DFT results

## Ni2PtS6 (C2/m), at 300 K
r2SCAN+rVV10 results
lattice contribution to the thermal conductivity along a within one grain of size 100 nm: 1.8 W m⁻¹ K⁻¹
phonon thermal conductivity in the b direction inside one 100 nm grain: 38 W m⁻¹ K⁻¹
lattice thermal conductivity along the c axis within a single 100 nm grain: 14 W m⁻¹ K⁻¹

## FeCrO3 (R-3, no. 148), at 300 K
r2SCAN+U results
lattice contribution to the thermal conductivity along a within one grain of size 100 nm: 9.5 W m⁻¹ K⁻¹
phonon thermal conductivity in the b direction inside one 100 nm grain: 9.5 W m⁻¹ K⁻¹
lattice thermal conductivity along the c axis within a single 100 nm grain: 8.8 W m⁻¹ K⁻¹

## Ba3HfSn2O9 (P-3m1), at 300 K
DFT-r2SCAN results
lattice contribution to the thermal conductivity along a within one grain of size 100 nm: 5.0 W m⁻¹ K⁻¹
phonon thermal conductivity in the b direction inside one 100 nm grain: 5.0 W m⁻¹ K⁻¹
lattice thermal conductivity along the c axis within a single 100 nm grain: 4.7 W m⁻¹ K⁻¹

## LaCoIrO6 (P312, no. 149), at 300 K
r2SCAN+U results
lattice contribution to the thermal conductivity along a within one grain of size 100 nm: 4.3 W m⁻¹ K⁻¹
phonon thermal conductivity in the b direction inside one 100 nm grain: 4.3 W m⁻¹ K⁻¹
lattice thermal conductivity along the c axis within a single 100 nm grain: 3.8 W m⁻¹ K⁻¹

## Cu2InGaS4 (I-4, no. 82), at 300 K
DFT-r2SCAN results
lattice contribution to the thermal conductivity along a within one grain of size 100 nm: 3.3 W m⁻¹ K⁻¹
phonon thermal conductivity in the b direction inside one 100 nm grain: 3.3 W m⁻¹ K⁻¹
lattice thermal conductivity along the c axis within a single 100 nm grain: 3.1 W m⁻¹ K⁻¹

## LaAu2(SO4)4 (C2/m), at 600 K
DFT-r2SCAN results
lattice contribution to the thermal conductivity along a within one grain of size 100 nm: 0.76 W m⁻¹ K⁻¹
phonon thermal conductivity in the b direction inside one 100 nm grain: 1.6 W m⁻¹ K⁻¹
lattice thermal conductivity along the c axis within a single 100 nm grain: 0.75 W m⁻¹ K⁻¹

## MnPO4 (C2/c), at 300 K
r2SCAN+U results
lattice contribution to the thermal conductivity along a within one grain of size 100 nm: 7.2 W m⁻¹ K⁻¹
phonon thermal conductivity in the b direction inside one 100 nm grain: 6.1 W m⁻¹ K⁻¹
lattice thermal conductivity along the c axis within a single 100 nm grain: 4.5 W m⁻¹ K⁻¹

## MgZn2O3 (Imm2, no. 44), at 300 K
DFT-r2SCAN results
lattice contribution to the thermal conductivity along a within one grain of size 100 nm: 21 W m⁻¹ K⁻¹
phonon thermal conductivity in the b direction inside one 100 nm grain: 13 W m⁻¹ K⁻¹
lattice thermal conductivity along the c axis within a single 100 nm grain: 14 W m⁻¹ K⁻¹

## CsMnP (P4/nmm, no. 129), at 600 K
r2SCAN+rVV10 results
lattice contribution to the thermal conductivity along a within one grain of size 100 nm: 1.8 W m⁻¹ K⁻¹
phonon thermal conductivity in the b direction inside one 100 nm grain: 1.8 W m⁻¹ K⁻¹
lattice thermal conductivity along the c axis within a single 100 nm grain: 0.46 W m⁻¹ K⁻¹

## ZrTiS6 (Pm), at 300 K
r2SCAN+rVV10 results
lattice contribution to the thermal conductivity along a within one grain of size 100 nm: 4.8 W m⁻¹ K⁻¹
phonon thermal conductivity in the b direction inside one 100 nm grain: 8.2 W m⁻¹ K⁻¹
lattice thermal conductivity along the c axis within a single 100 nm grain: 0.72 W m⁻¹ K⁻¹